Simulation summary

We ran r2SCAN shifted to the HSE06 gap on Pu2O(PO4)2 in Cmce and found that its refractive index at long wavelengths is 1.83, its electronic permittivity is 3.34, its refractive index at 589 nm is 1.90, its birefringence at long wavelengths is 0.267, its birefringence at 589 nm is 0.347 and its Abbe number is 12.